Calculated properties

According to PET-OMat-S (machine-learned potential), B2 LiAg has a cell volume V of 32.20 Å³ and a number of formula units Z of 1.
According to PET-MAD-S 1.6 (machine-learned potential), In₅GaP₅As (space group Pmm2) has a volume of the unit cell (Z = 1) of 302.1 Å³ and a volume per atom of 25.17 Å³.
According to r2SCAN meta-GGA, Ti₅Sn₃Se (space group P6₃/mcm) has a cell volume V of 331.0 Å³ and a number of atoms in the cell of 18.
According to DFT (PBEsol), CdBe₂S₃ (space group I4̄m2) has a unit cell volume of 206.8 Å³ and a number of formula units Z of 2.
According to HSE06 hybrid DFT, Cu2InSe2S (space group P-3m1) has a unit cell volume (Z = 2) of 271.3 Å³.
According to DFT (PBEsol), lithium tungstate-IV (space group C2/c) has a volume of the unit cell of 288.0 Å³, a number of formula units Z of 4 and a volume per atom of 10.29 Å³.
At the r²SCANh level, Na₃Ag₂AuS₃ (space group Cmcm) shows a cell volume V of 1001 Å³ and a number of atoms in the cell of 36.
At the optB86b-vdW level, KNbOI4 (space group C2) shows a unit-cell volume (14 atoms) of 454.0 Å³.
At the HSE06 hybrid DFT level, Ru₄As₆BiP (space group Cm) shows a volume of the conventional unit cell of 408.5 Å³ and a number of atoms in the cell of 24.
According to DFT-LDA, Y₃TlZnP₄ (space group P4̄3m) has a volume of the unit cell of 253.1 Å³ and a number of formula units Z of 1.
According to DFT-LDA, MgCd₂STe₂ (space group I4̄m2) has a volume of the unit cell of 350.6 Å³ and a number of atoms in the cell of 12.
At the DFT (PBEsol) level, Cu₂HgSiTe₂S₂ (space group Fmm2) shows a volume of the conventional unit cell of 735.4 Å³, a number of formula units Z of 4 and a volume per atom of 22.98 Å³.
At the DFT (PBE) level, Nb₇B₆C₃ (space group Cmmm) shows a unit-cell volume (Z = 2) of 339.2 Å³.
According to r2SCAN meta-GGA, Li₃CaMg₂Ge₃ (space group P4̄m2) has a volume of the conventional unit cell of 170.4 Å³, a number of formula units Z of 1 and a volume per atom of 18.93 Å³.
At the r2SCAN meta-GGA level, vanadium-gallium (space group P6₃/mmc) shows a cell volume (8 atoms) of 108.9 Å³.
At the PET-MAD-S 1.6 (machine-learned potential) level, SiGe₂N₄ (space group R3m) shows a unit cell volume (hexagonal axes) of 390.5 Å³ and a number of formula units Z of 6.
At the r²SCAN0 level, Na2Ga2GeS6 (space group Fdd2) shows a volume of the conventional unit cell (88 atoms) of 2073 Å³ and a volume per atom of 23.56 Å³.
At the HSE06 hybrid DFT level, Ag₂SnSTe₂ (space group Cmc2₁) shows a unit cell volume of 728.9 Å³ and a number of atoms in the cell of 24.
At the r2SCAN meta-GGA level, Hf₂Ga₃ (space group I4/mmm) shows a cell volume V of 177.5 Å³ and a number of formula units Z of 2.
At the DFT-LDA level, InAuO (space group P4/mmm) shows a volume of the unit cell (3 atoms) of 50.10 Å³.
At the r²SCAN+D3(BJ)-ATM level, ordered Sn₁.₅Ge₁.₅As₄ (space group R3̄m) shows a unit cell volume (hexagonal axes) of 1016 Å³, a number of atoms in the cell of 42 and a volume per atom of 24.19 Å³.
At the DFT (PBEsol) level, Sc2Al2B3N7 (space group Imm2) shows a conventional cell volume (28 atoms) of 258.3 Å³ and a volume per atom of 9.225 Å³.
At the r2SCAN meta-GGA level, SrGe₂As₂ (space group P4₂mc) shows a cell volume V (20 atoms) of 507.8 Å³ and a volume per atom of 25.39 Å³.
According to r²SCAN+rVV10, fluorite-type CoSi2 (space group Fm-3m) has a conventional cell volume (Z = 4) of 149.5 Å³.